DFT results

strontium palladium platinum germanide (SrPdPtGe2) (P4/nmm) / r2SCAN / plasma frequency: 4.61 eV / rms Fermi velocity: 6.00 ×10⁵ m/s / resistivity times mean free path: 14.4 ×10⁻¹⁶ Ω m² / lowest plasma frequency: 2.98 eV / highest plasma frequency: 5.23 eV / resistivity times mean free path along best axis: 10.9 ×10⁻¹⁶ Ω m²
Y-Sc-Ru compound YSc2Ru (Immm) / r2SCAN / plasma frequency: 3.44 eV / rms Fermi velocity: 3.36 ×10⁵ m/s / resistivity times mean free path: 14.8 ×10⁻¹⁶ Ω m² / lowest plasma frequency: 2.69 eV / highest plasma frequency: 3.79 eV / resistivity times mean free path along best axis: 12.0 ×10⁻¹⁶ Ω m²
Ba3Sr2In2 (R-3m) / r2SCAN / plasma frequency: 1.75 eV / rms Fermi velocity: 2.64 ×10⁵ m/s / resistivity times mean free path: 44.4 ×10⁻¹⁶ Ω m² / lowest plasma frequency: 1.61 eV / highest plasma frequency: 2.00 eV / resistivity times mean free path along best axis: 34.3 ×10⁻¹⁶ Ω m²
calcium gold silicide (Ca2Au3Si) (Cm) / r2SCAN / plasma frequency: 3.59 eV / rms Fermi velocity: 5.29 ×10⁵ m/s / resistivity times mean free path: 22.0 ×10⁻¹⁶ Ω m² / lowest plasma frequency: 3.14 eV / highest plasma frequency: 3.92 eV / resistivity times mean free path along best axis: 19.1 ×10⁻¹⁶ Ω m²
La-Rh-Ir-Sn compound La3Rh2IrSn3 (P-62m) / r2SCAN / plasma frequency: 2.70 eV / rms Fermi velocity: 2.82 ×10⁵ m/s / resistivity times mean free path: 21.9 ×10⁻¹⁶ Ω m² / lowest plasma frequency: 2.69 eV / highest plasma frequency: 2.73 eV / resistivity times mean free path along best axis: 21.0 ×10⁻¹⁶ Ω m²
NbTe4 (P4/mcc) / r2SCAN+rVV10 / plasma frequency: 2.36 eV / rms Fermi velocity: 4.66 ×10⁵ m/s / resistivity times mean free path: 42.5 ×10⁻¹⁶ Ω m² / lowest plasma frequency: 1.90 eV / highest plasma frequency: 3.08 eV / resistivity times mean free path along best axis: 22.4 ×10⁻¹⁶ Ω m²
sodium cerium oxide (Na5CeO5) (C2/m) / r2SCAN / plasma frequency: 0.94 eV / rms Fermi velocity: 0.98 ×10⁵ m/s / resistivity times mean free path: 62.0 ×10⁻¹⁶ Ω m² / lowest plasma frequency: 0.81 eV / highest plasma frequency: 1.11 eV / resistivity times mean free path along best axis: 48.1 ×10⁻¹⁶ Ω m²
Zr2Ta3Si4 (P21/c) / r2SCAN / plasma frequency: 3.30 eV / rms Fermi velocity: 4.90 ×10⁵ m/s / resistivity times mean free path: 23.0 ×10⁻¹⁶ Ω m² / lowest plasma frequency: 3.02 eV / highest plasma frequency: 3.61 eV / resistivity times mean free path along best axis: 19.6 ×10⁻¹⁶ Ω m²